DFT results

Formula, Symmetry, Method, Result
BaCaCu4O6, P2_1/m, BEEF-vdW, conventional cell volume 361.5 Å³; number of atoms in the cell 24
Ba3Sr3Ir3AlGa2, Cm, DFT-r2SCAN, volume of the unit cell 841.4 Å³; number of formula units Z 2